Pt₅Rh₄, (110) film, film thickness ~12 Å, {100}-oriented with respect to the parent cubic axes, Ni in place of the outermost Pt / LDA / work function Φ: 4.93 eV
(010)-oriented LaRhSi₂ surface in Cmcm, orthorhombic, outermost layer a half layer of La, subsurface Si / r²SCAN / work function Φ: 2.47 eV
(111)-oriented AlGaMn surface in P4/nmm, tetragonal / r²SCAN / work function Φ: 4.35 eV
(110)-oriented Hf₆N₅ surface in C2/m, monoclinic, thickness t = 4.6 Å / SOGGA / work function Φ: 3.60 eV
(110)-oriented AuGeP₂ surface in I4̄2d, tetragonal, thickness t = 5.9 Å / r2SCAN+SOC / work function Φ: 5.18 eV
(110)-oriented Ta₅W₄ surface in I4/mmm, tetragonal, thickness t = 13.7 Å / r²SCAN / work function Φ: 4.88 eV
Mg₃Pd, (11-20) film, approximately 12 Å thick / HISS / work function Φ: 3.83 eV
(100)-oriented In₆Mg₂Sr surface in Immm, orthorhombic, thickness t = 6.7 Å / HSE (remark: doubtful: the cells may differ in a second way, such as a distortion that only some of them made, so their differences needn't come from the stated change) / work function Φ: 3.57 eV
(101)-oriented Pt₂Zn surface in Pmma, orthorhombic / GGA-PBEsol / work function Φ: 5.24 eV
(101̄0)-oriented Co₃GeNb₂ surface in P6₃/mmc, hexagonal, thickness t = 12.6 Å / LDA / work function Φ: 4.56 eV
(100)-oriented GaSeZr surface in P4/nmm, tetragonal, thickness t = 9.1 Å / LDA / work function Φ: 4.46 eV
L10 NiPt in P4/mmm, (100) surface / r²SCAN / work function Φ: 4.80 eV